First-principles data

* K4U3PuS8 (R-3m): r2SCAN+rVV10 magnetic moment per atom 0.88 μ_B/atom
* wurtzite AlN, nearest-neighbor Be_Al–Y_Al pair: HSE06 pair binding energy for EF at midgap (> 0 is attractive) 0.17 eV, pair binding energy for EF at the CBM (> 0 is attractive) 0.17 eV, pair binding energy for neutral pair from neutral constituents (> 0 is attractive) 0.28 eV
* H6 K2 O10 Se1 Te1 (C2/c), (10-1) surface plane, terminated by K over H, from the bulk band edges: r²SCAN E_vac − E_CBM 1.99 eV
* As1 Cd1 P1 (I2_12_12_1): r²SCAN single-crystal elastic constant C11 101 GPa, single-crystal elastic constant C12 31.1 GPa, single-crystal elastic constant C13 39.6 GPa, single-crystal elastic constant C22 52.6 GPa, single-crystal elastic constant C23 41.1 GPa, single-crystal elastic constant C33 64.2 GPa